Computed values

Sc5IrCu4 (space group P4/mmm, tetragonal) was studied in DFT (r2SCAN), where its occupation n_3d per Sc atom equals 1.9, its normalized first moment of the occupied Sc 3d projected density of states about E_F equals -2.14 eV, its occupation n_5d per Ir atom equals 8.1, its normalized first moment of the occupied Ir 5d projected density of states about E_F equals -3.13 eV, its occupation n_3d per Cu atom equals 9.7 and its normalized first moment of the occupied Cu 3d projected density of states about E_F equals -3.37 eV.
Within DFT (r2SCAN), HfMo2 (space group P63/mmc, hexagonal) is found to have an occupation n_5d per Hf atom of 2.8, a normalized first moment of the occupied Hf 5d projected density of states about E_F of -1.75 eV, an occupation n_4d per Mo atom of 5.2 and a normalized first moment of the occupied Mo 4d projected density of states about E_F of -2.32 eV.
AgGaTeSe (space group Cc, monoclinic) was studied in r²SCAN+rVV10, where its occupation n_4d per Ag atom equals 9.9, its occupied Ag 4d band centre relative to the VBM equals -3.68 eV, its occupation n_4s per Ga atom equals 1.1, its occupied Ga 4s band centre relative to the VBM equals -7.41 eV, its occupation n_4p per Ga atom equals 1.8 and its occupation n_5s per Te atom equals 1.7.
Within DFT (r2SCAN), SrNiGeN (space group P4/nmm) is found to have an occupation n_2p per N atom of 4.5 and a normalized first moment of the occupied N 2p projected density of states about E_F of -2.61 eV.
Within DFT (r2SCAN), Na5CuF8 (space group Cmmm, orthorhombic) is found to have an occupation n_3d per Cu atom of 8.7, an occupied Cu 3d band centre relative to the VBM of -3.16 eV, an occupation n_2p per F atom of 5.7 and an occupied F 2p band centre relative to the VBM of -1.50 eV.
Within DFT (r2SCAN), AgTaS2 (space group P63/mmc, hexagonal) is found to have an occupation n_4d per Ag atom of 9.8, a normalized first moment of the occupied Ag 4d projected density of states about E_F of -4.96 eV, an occupation n_5d per Ta atom of 4.0, an occupation n_3p per S atom of 4.5 and a normalized first moment of the occupied S 3p projected density of states about E_F of -4.60 eV.
YW3B4 (space group Pmm2) was studied in DFT (r2SCAN), where its occupation n_4d per Y atom equals 2.2, its normalized first moment of the occupied Y 4d projected density of states about E_F equals -2.66 eV, its occupation n_5d per W atom equals 4.9, its normalized first moment of the occupied W 5d projected density of states about E_F equals -3.72 eV, its occupation n_2p per B atom equals 2.5 and its normalized first moment of the occupied B 2p projected density of states about E_F equals -5.20 eV.
Li3As (space group P63/mmc) was studied in DFT (r2SCAN), where its occupation n_4s per As atom equals 1.7, its occupied As 4s band centre relative to the VBM equals -9.79 eV, its occupation n_4p per As atom equals 4.9 and its occupied As 4p band centre relative to the VBM equals -1.67 eV.
CdAl4S7 (space group Pmn21, orthorhombic) was studied in r²SCAN+rVV10, where its occupation n_4d per Cd atom equals 10, its occupied Cd 4d band centre relative to the VBM equals -7.98 eV, its occupation n_3p per Al atom equals 1.6, its occupation n_3p per S atom equals 4.8 and its occupied S 3p band centre relative to the VBM equals -2.15 eV.
Cr5Ni5Rh2 (space group C2/m, monoclinic) was studied in DFT (r2SCAN), where its occupation n_3d per Cr atom equals 5.0, its normalized first moment of the occupied Cr 3d projected density of states about E_F equals -2.12 eV, its occupation n_3d per Ni atom equals 8.8, its normalized first moment of the occupied Ni 3d projected density of states about E_F equals -2.07 eV, its occupation n_4d per Rh atom equals 8.3 and its normalized first moment of the occupied Rh 4d projected density of states about E_F equals -3.04 eV.
C9H9CuNO2S (space group P-1) was studied in r²SCAN+rVV10, where its occupation n_2p per N atom equals 3.2, its occupied N 2p band centre relative to the VBM equals -6.24 eV, its occupation n_1s per H atom equals 0.7, its occupied H 1s band centre relative to the VBM equals -6.42 eV, its occupation n_3d per Cu atom equals 9.3 and its occupied Cu 3d band centre relative to the VBM equals -2.42 eV.
Ba2NpO2(PO4)2 (space group C2/m) was studied in r²SCAN+U, where its occupation n_3p per P atom equals 1.1, its occupied P 3p band centre relative to the VBM equals -4.59 eV, its occupation n_2p per O atom equals 4.9 and its occupied O 2p band centre relative to the VBM equals -2.43 eV.
Within r²SCAN+rVV10, Cs3CeAc3S8 (space group R-3m, rhombohedral) is found to have an occupation n_5f per Ac atom of 0.5, an occupied Ac 5f band centre relative to the VBM of -1.84 eV, an occupation n_3p per S atom of 4.8 and an occupied S 3p band centre relative to the VBM of -0.91 eV.
La3ZnGe3 (space group Imm2, orthorhombic) was studied in DFT (r2SCAN), where its occupation n_4s per Ge atom equals 1.4, its normalized first moment of the occupied Ge 4s projected density of states about E_F equals -8.59 eV, its occupation n_4p per Ge atom equals 3.0 and its normalized first moment of the occupied Ge 4p projected density of states about E_F equals -2.49 eV.
ordered AgGa0.25Al1.75 (space group P-3m1, trigonal) was studied in DFT (r2SCAN), where its occupation n_3p per Al atom equals 2.2 and its normalized first moment of the occupied Al 3p projected density of states about E_F equals -4.32 eV.
Tm2Fe17C3 (space group R-3m, rhombohedral) was studied in DFT (r2SCAN), where its occupation n_5d per Tm atom equals 2.3, its normalized first moment of the occupied Tm 5d projected density of states about E_F equals -2.87 eV, its occupation n_3d per Fe atom equals 6.7, its normalized first moment of the occupied Fe 3d projected density of states about E_F equals -2.64 eV, its occupation n_2p per C atom equals 3.5 and its normalized first moment of the occupied C 2p projected density of states about E_F equals -4.60 eV.